Be2 P4 Si1 Sn1 (space group I-4) by r2SCAN meta-GGA -> volume of the unit cell 292.0 Å³, number of atoms in the cell 16
AlGaO3 (space group R3c) by MACE-MPA-0+D3(BJ) (machine-learned potential) -> volume of the unit cell (hexagonal axes, Z = 6) 274.5 Å³
beryllium phosphide (Be3P2) (space group P6_3/mmc) by r2SCAN meta-GGA -> conventional cell volume 136.6 Å³, number of atoms in the cell 10
Al1 Fe2 S2 (space group I4/mmm) by AM05 -> unit cell volume 151.3 Å³, number of formula units Z 2, volume per atom 15.13 Å³